Task: estimate the PBE0 result for a complex of hafnium-site strontium and hafnium-site indium in baddeleyite-type HfO$_{2}$ (remark: the host may rearrange around In_Hf–Sr_Hf(0); the host may rearrange around In_Hf–Sr_Hf(-1)).
Answer: (0/-) charge transition level above the VBM 1.12 eV

Task: estimate the r²SCAN with HSE06 band edges result for silicon-site aluminum in X2 phase Y$_{2}$SiO$_{5}$.
Answer: (0/-) charge transition level above the VBM 1.44 eV and (0/-) charge transition level below the CBM 5.07 eV

Q: What does r²SCAN with HSE06 band edges give for fluorine-site sulfur in Na$_{4}$AgF$_{5}$ in Immm (Wyckoff 2d, x = 0.5, y = 0, z = 0.5) (remark: further charges may be stable)?
A: The (0/-) charge transition level above the VBM is 1.96 eV and the (0/-) charge transition level below the CBM is 1.72 eV.

Q: What does r²SCAN with HSE06 band edges give for oxygen-site nitrogen in titanite-type CaAlSiO$_{4}$F (8f site at (0.1, 0.21, 0.61))?
A: The (0/-) charge transition level above the VBM is 2.94 eV and the (0/-) charge transition level below the CBM is 4.33 eV.

Q: What does HSE06 give for Ba on La's site in amorphous La2Si2O7 (mean over sites) (remark: this method failed its lab check; a learned potential made the glass)?
A: The (0/-) charge transition level above the VBM is 1.12 eV and the (0/-) charge transition level below the CBM is 4.72 eV.

Task: estimate the HSE06 result for sulfur-site bromine in NaS$_{2}$ in I$\bar{4}$2d (reduced coordinates (0.03, 0.25, 0.3), position 16e).
Answer: (+/0) charge transition level above the VBM 0.35 eV, (+/0) charge transition level below the CBM 2.74 eV, (0/-) charge transition level above the VBM 1.37 eV and (0/-) charge transition level below the CBM 1.72 eV

Task: estimate the r²SCAN with HSE06 band edges result for N on O's site in K2CdO2 in Pbcn.
Answer: (+/0) charge transition level above the VBM 0.83 eV, (+/0) charge transition level below the CBM 1.90 eV, (0/-) charge transition level above the VBM 2.31 eV and (0/-) charge transition level below the CBM 0.41 eV

Task: estimate the r²SCAN with HSE06 band edges result for hydrogen in an interstitial position in Ag$_{2}$BiSbSe$_{4}$ in Imma.
Answer: (+/-) charge transition level above the VBM 0.54 eV and (+/-) charge transition level below the CBM 0.12 eV

Q: What does r²SCAN give for a complex of an arsenic vacancy and arsenic-site tellurium in zinc blende AlAs (remark: the host may rearrange around Te_As–v_As(-1); Te_As–v_As can rearrange into a lower defect)?
A: The (0/-) charge transition level above the VBM is 1.48 eV.

Q: What does PBE0 give for a complex of a scandium vacancy and scandium-site silicon in C-type Sc$_{2}$O$_{3}$ (remark: the host may rearrange around Si_Sc–v_Sc(+1))?
A: The (+/2-) charge transition level above the VBM is 2.18 eV.

Q: What does r²SCAN give for a complex of an oxygen vacancy and magnesium-site lithium in MgO in Fm$\bar{3}$m?
A: The (+/0) charge transition level above the VBM is 2.43 eV and the (0/-) charge transition level above the VBM is 3.77 eV.

Q: What does r²SCAN give for P on Ge's site next to S on Ge's site in diamond-cubic Ge in Fd-3m (remark: at or just beyond a band edge in HSE06)?
A: The (+/-) charge transition level above the VBM is 0.61 eV.

Task: estimate the r²SCAN with HSE06 band edges result for indium-site cobalt in CaFe2O4-type SrIn$_{2}$O$_{4}$ (multiplicity 4, Wyckoff letter c, fractional position 0.08, 0.25, 0.89) (remark: further charges may be stable).
Answer: (2+/+) charge transition level above the VBM 0.65 eV, (2+/+) charge transition level below the CBM 2.82 eV, (+/0) charge transition level above the VBM 1.68 eV, (+/0) charge transition level below the CBM 1.78 eV and (0/-) charge transition level above the VBM 2.60 eV

Task: estimate the DD-RSH-CAM result for silicon-site phosphorus in La$_{2}$SiO$_{5}$ in C2/c (8f site at (0.17, 0.4, 0.56)).
Answer: (+/0) charge transition level above the VBM 6.31 eV, (+/0) charge transition level below the CBM 0.98 eV, (0/-) charge transition level above the VBM 6.72 eV and (0/-) charge transition level below the CBM 0.57 eV

Q: What does HSE06 give for tellurium-site fluorine in Ag$_{2}$HgGeTe$_{2}$S$_{2}$ in C2?
A: The (+/0) charge transition level above the VBM is 0.86 eV and the (+/0) charge transition level below the CBM is 0.00 eV.

Q: What does r²SCAN with HSE06 band edges give for hydrogen in an interstitial position in GaAl$_{3}$N$_{4}$ in Cm?
A: The (+/-) charge transition level above the VBM is 2.97 eV and the (+/-) charge transition level below the CBM is 1.92 eV.